Computed values

Q: What does r2SCAN+rVV10 give for Ca2IrO5 (space group Pnma)?
A: The total spin moment per formula unit is 0.00 μB.